{"formula": "Al4SrSb2O12", "sg": "No. 87", "xc": "r²SCAN", "gap slope with pressure [meV/GPa]": 45.6, "theoretical gap slope with log volume [eV]": -7.14, "theoretical least direct gap slope with log volume [eV]": -7.14, "hydrostatic bulk modulus [GPa]": 156}